Crystal, Symmetry, System, Theory, Result
calcium magnesium antimonide Ca3Mg2Sb4, C2/m, -, r²SCAN+rVV10, elastic tensor component C46 7.5 GPa
Sr3Hg2P4, C2/m, on the lattice of Sr3Zn2P4, DFT (PBEsol), bulk elastic modulus 78 GPa
cesium thallium uranium chloride Cs2TlUCl8, P2/m, -, r²SCAN+U shifted to the HSE06 gap, refractive index along the b axis at 589 nm 1.80; refractive index for 589 nm light polarised at an angle of 11° to the a-axis 1.80; refractive index at 26° from [001] at a wavelength of 589 nm 1.83
BaSrCoWO6, R3m, -, r²SCAN+U shifted to the HSE06 gap, n_∞ 2.17; high-frequency relative permittivity 4.72; n(589 nm) 2.25; Abbe number V_d 20; direct-transition absorption onset at α = 1 × 10⁴ cm⁻¹ 3.65 eV; theoretical energy difference ΔE (absorption onset minus band gap) 0.47 eV